formula & symmetry & method & remark & result \\
\hline
stibivanite (VSb$_2$O$_5$) & C2/c, #15 & HSE06 & - & electronic permittivity 4.30; refractive index 2.07; birefringence 0.111; reflectance below the gap 0.122; electronic polarisability 15.2 Å³ per formula unit \\
vacancy-ordered double perovskite Rb2SnBr6 & Fm-3m & r2SCAN and r2SCAN+rVV10 & has imaginary modes & electronic permittivity 3.36; ionic permittivity 3.48; refractive index 1.83; birefringence 0.000; reflectance below the gap 0.086; electronic polarisability 31.2 Å³ per formula unit \\
CaC4O4 & I41/amd & r2SCAN & - & electronic permittivity 2.80; ionic permittivity 4.25; refractive index 1.67; birefringence 0.355; reflectance below the gap 0.063; electronic polarisability 10.9 Å³ per formula unit \\
BaSrZn$_2$O$_2$Te$_2$ & P3m1, #156 & HSE06 & - & electronic permittivity 5.22; refractive index 2.29; birefringence 0.284; reflectance below the gap 0.153; electronic polarisability 27.6 Å³ per formula unit \\
SrAl$_2$Se$_4$ & Cccm, #66 & HSE06 & - & electronic permittivity 4.95; refractive index 2.23; birefringence 0.155; reflectance below the gap 0.144; electronic polarisability 25.2 Å³ per formula unit \\
N2TeS2 & C2/m & r2SCAN and r2SCAN+rVV10 & - & electronic permittivity 8.60; refractive index 2.93; birefringence 1.659; reflectance below the gap 0.241; electronic polarisability 20.1 Å³ per formula unit; highest polar longitudinal frequency 308 cm-1 \\
CaBi$_2$Te$_4$ & R$\bar{3}$m, #166 & HSE06 & - & electronic permittivity 13.5; refractive index 3.68; birefringence 0.663; reflectance below the gap 0.328; electronic polarisability 46.4 Å³ per formula unit \\
zirconium tungstate (ZrW$_2$O$_8$) & P$\bar{3}$m1, #164 & r2SCAN & relaxed again to a c axis 7% shorter than its try's & electronic permittivity 3.72 \\
YAgSn$_2$Se$_4$ & P2/m, #10 & r2SCAN and r2SCAN+rVV10 & has imaginary modes & electronic permittivity 13.1; refractive index 3.62; birefringence 0.156; reflectance below the gap 0.322; electronic polarisability 38.9 Å³ per formula unit; highest polar longitudinal frequency 201 cm-1 \\
AgAlSiSe$_4$ & I$\bar{4}$, #82 & r2SCAN and r2SCAN+rVV10 & - & electronic permittivity 6.35; ionic permittivity 2.21; refractive index 2.52; birefringence 0.046; reflectance below the gap 0.187; electronic polarisability 25.9 Å³ per formula unit \\
Cu$_2$MnSiS$_4$ & I$\bar{4}$2m, #121 & r2SCAN and PBEsol+U & - & electronic permittivity 7.46; ionic permittivity 2.16; refractive index 2.73; birefringence 0.061; reflectance below the gap 0.215; electronic polarisability 23.9 Å³ per formula unit \\
niobium oxydibromide (NbOBr$_2$) & C2, #5 & HSE06 & - & electronic permittivity 5.18; refractive index 2.28; birefringence 0.563; reflectance below the gap 0.152; electronic polarisability 12.7 Å³ per formula unit \\